AlHo₂Ge₂ (Immm, no. 71) by DFT-r2SCAN → ρ 7.99 g/cc, energy relative to competing phases 8 meV per atom, DOS at EF 0.49 per eV per atom
rock-salt BP by PET-MAD-S 1.6 (machine-learned potential) → E − EWZ 1180 meV per atom
MgVO₄H₂ (P2₁/c, no. 14) by r²SCAN+D3 → largest local moment 0.83 μ_B, spontaneous magnetization 0.18 T, E(lowest non-FM order) − E(FM) 0.0 meV per magnetic atom
Zn₂PtGd (I4/mmm, no. 139) by DFT-r2SCAN → mean atomic volume 17 Å^3/atom
Th₂Gd₂BaO₈ (R3̄m, no. 166) by DFT-r2SCAN → magnetic moment per atom 0.0 μB per atom
LiGa2F5 (C2) by DFT-r2SCAN → theoretical Eg (direct) 5.41 eV
LaYCoAlO6 (Pc) by r²SCAN+U → magnetic moment per atom 0.0 μB per atom
BeLiSb (P4/nmm, no. 129) by GW (G0W0 from PBE) → theoretical energy gap 1.1 eV
SrNF (C2/m, no. 12) by DFT-r2SCAN → ρ 4.25 g/cc, energy relative to competing phases 49 meV per atom, atomization energy per atom 4.87 eV per atom, DOS at EF 0.25 per eV per atom
Hf in Cu at 400 °C and −0.5 GPa by PBEsol barriers and modes in the five-frequency model (remark: positive pressure is hydrostatic tension) → log₁₀ solute diffusivity (cm²/s) -15.34
L12 Ni₃Ge (Pm3̄m, no. 221), at p = 8 GPa by DFT-PBEsol → mean carrier speed at the Fermi energy 1.684 10⁵ m/s, directionally averaged bare plasma frequency 1.838 eV, ρ × λ (directional average) 24.63 10⁻¹⁶ Ω m²
AlInO₃ (R32, no. 155), (101̄0) biaxial strain, ε = +2% by HSE06@PBE → theoretical smallest valence-to-conduction band gap at the same k-point 4.317 eV